Computed values

| crystal | space group | functional | result |
|---|---|---|---|
| W<sub>3</sub>Si<sub>4</sub> | I4/mmm | r2SCAN meta-GGA | unit cell volume 192.2 Å³; number of formula units Z 2; volume per atom 13.73 Å³ |
| V<sub>3</sub>W<sub>2</sub>Pb<sub>2</sub> | I4/mmm | r2SCAN meta-GGA | unit cell volume 264.9 Å³; number of atoms in the cell 14; volume per atom 18.92 Å³ |